{"compound": "Sn (100) coating on CrB-type TaB (101)", "method": "r²SCAN+rVV10", "work of interfacial separation per unit area [J/m^2]": 2.33, "work of adhesion Wad (at most 2γ_metal) [J/m^2]": 1.19, "contact angle [°]": 0, "interface spacing [Å]": 1.86}
{"compound": "CuN2", "space_group": "R-3m", "method": "r²SCAN+D3(BJ)", "average DOS within approximately ±0.2 eV of the Fermi level [states/eV per atom]": 0.309, "mean Fermi velocity ⟨vF⟩ [10⁵ m/s]": 6.887}
{"compound": "Mo2La2O7", "space_group": "I41/a", "method": "r²SCAN+U", "Nv at 300 K [per cm³]": 2e+20, "VB1–VB2 splitting in the spin channel of the VBM [eV]": 0.03, "energy spacing ΔE between the α- and β-spin valence-band tops [eV]": 2.18}
{"compound": "VCoCuO4", "space_group": "R3", "method": "r²SCAN+U+rVV10", "remark": "the magnetic order is undecided", "magnetic moment [μB/atom]": 0.00}
{"compound": "Ag5AcS4", "space_group": "P-1", "method": "r²SCAN", "Ac-site Vzz [×10²¹ V/m²]": 13.4, "EFG asymmetry parameter η at the Ac site": 0.39}
{"compound": "Ni4Co4Fe", "space_group": "I4/mmm", "method": "GGA-PBEsol", "mean spin polarization of the phonon-limited electrical conductivity [%]": 94, "max. current spin polarization P_max over all directions (e–ph scattering only) [%]": 95, "magnitude of the average transport spin polarization (electron–phonon scattering only) [%]": 94, "lowest principal resistivity ρ_min at 300 K (phonon scattering only) [μΩ cm]": 2.23}
{"compound": "TlNiScF6", "space_group": "P312", "method": "CHGNet 0.3.0 (machine-learned potential)", "elastic stiffness constant C44 [GPa]": 8.84, "VRH Poisson's ratio": 0.359, "polycrystalline longitudinal sound velocity [km s⁻¹]": 3.170, "aggregate shear-wave velocity VS [km s⁻¹]": 1.486, "Debye temperature from elastic constants [K]": 191.1}
{"compound": "Ru2ZnBa3O9", "space_group": "P-3m1", "method": "r²SCAN", "root-mean-square displacement of Ba along one axis at 0 K [Å]": 0.034, "root-mean-square displacement of Zn along one axis at 0 K [Å]": 0.042, "root-mean-square displacement of Ru along one axis at 0 K [Å]": 0.029, "root-mean-square displacement of O along one axis at 0 K [Å]": 0.058}